* Cd3ZnSSe3 in Cm: Stillinger-Weber (force field) volume of the conventional unit cell 409.6 Å³, number of formula units Z 2, volume per atom 25.60 Å³
* NaZnTeH in R-3m: optB86b-vdW volume of the conventional unit cell (hexagonal axes) 517.1 Å³, number of atoms in the cell 24
* Sc3CoPd2Al3 in P-62m: r²SCAN volume of the conventional unit cell 151.6 Å³, number of formula units Z 1, volume per atom 16.84 Å³
* V8Ni intermetallic in I4/mmm: r2SCAN+rVV10 volume of the conventional unit cell 230.0 Å³, number of formula units Z 2
* silver cadmium gallium telluride (AgCdGaTe3) in Cm: r²SCAN volume of the conventional unit cell (Z = 2) 386.9 Å³
* YGa3N4 in Pm-3m: DFT-LDA volume of the conventional unit cell 86.94 Å³, number of atoms in the cell 8
* indium gallium arsenide (In2GaAs3) in Imm2: GGA-PBEsol volume of the conventional unit cell (Z = 2) 315.4 Å³
* Y2RuPt in P4/mmm: r²SCAN volume of the conventional unit cell 81.04 Å³, number of atoms in the cell 4, volume per atom 20.26 Å³
* RbBrF2 in R-3m: PBEsol+D3 volume of the conventional unit cell (hexagonal axes) 313.8 Å³, number of formula units Z 3
* K2MgH3F in Immm: r²SCAN volume of the conventional unit cell (Z = 2) 217.2 Å³
* IrSn4 intermetallic in Ccce: MACE-MPA-0 (machine-learned potential) volume of the conventional unit cell (20 atoms) 472.2 Å³, volume per atom 23.61 Å³
* SnGeS3Se in C2/m: GGA-PBEsol volume of the conventional unit cell 528.7 Å³, number of formula units Z 4
* barium titanium lead oxide (Ba2TiPbO6) in Fm-3m: SevenNet-l3i5 (machine-learned potential) volume of the conventional unit cell (40 atoms) 589.5 Å³, volume per atom 14.74 Å³
* In2AuBi intermetallic in F-43m: GGA-PBE volume of the conventional unit cell 416.7 Å³, number of formula units Z 4
* LaRhAl4Si2 in P4/mmm: r²SCAN volume of the conventional unit cell 145.1 Å³, number of atoms in the cell 8, volume per atom 18.14 Å³
* Sc2AlGaW2O12 in P-3: r²SCAN volume of the conventional unit cell (18 atoms) 190.6 Å³
* hexagonal close-packed Ru: r²SCAN volume of the conventional unit cell 27.10 Å³, number of atoms in the cell 2
* hafnium zirconium molybdenum nitride (HfZr3Mo2N6) in P-3m1: GGA-PBEsol volume of the conventional unit cell (12 atoms) 135.2 Å³, volume per atom 11.27 Å³
* zirconium cadmium carbide (Zr2CdC) in P63/mmc: SevenNet-0 (machine-learned potential) volume of the conventional unit cell (Z = 2) 147.9 Å³
* C14H14N4O4 in P-1: r2SCAN+D3(BJ) volume of the conventional unit cell (36 atoms) 329.0 Å³
* potassium vanadium oxide (KVO3) in Pbcm: RPBE volume of the conventional unit cell (Z = 4) 372.6 Å³
* GaAl5P5As in P3m1: PET-OMAD-S (machine-learned potential) volume of the conventional unit cell (Z = 1) 249.6 Å³
* silver telluride (Ag5Te4) in I4/m: r²SCAN volume of the conventional unit cell 443.7 Å³, number of atoms in the cell 18
* LaMn2Rh3 intermetallic in P6/mmm: r²SCAN volume of the conventional unit cell 105.5 Å³, number of atoms in the cell 6, volume per atom 17.58 Å³
* Mo6RhGa intermetallic in Pm-3: TM volume of the conventional unit cell 121.0 Å³, number of atoms in the cell 8, volume per atom 15.13 Å³
* chromium titanium telluride (CrTi3Te6) in R-3: r²SCAN volume of the conventional unit cell (hexagonal axes) 786.0 Å³, number of formula units Z 3
* cotunnite-type PbF2: r2SCAN+rVV10 volume of the conventional unit cell (Z = 4) 187.1 Å³
* Ta4Hf3VC6 in P1: GGA-PBEsol volume of the conventional unit cell 175.3 Å³, number of formula units Z 1
* CsCuTiSe3 in Cmcm: r2SCAN+rVV10 volume of the conventional unit cell 594.0 Å³, number of formula units Z 4
* TaW2Mo5 intermetallic in P42/mmc: EAM (force field) volume of the conventional unit cell (Z = 2) 256.0 Å³, volume per atom 16.00 Å³
* copper nickel niobium oxide (CuNiNbO4) in P4122: PBE+U volume of the conventional unit cell 357.6 Å³, number of formula units Z 4
* uranium technetium silicide (U4Tc7Si6) in Im-3m: r²SCAN volume of the conventional unit cell (Z = 2) 551.1 Å³, volume per atom 16.21 Å³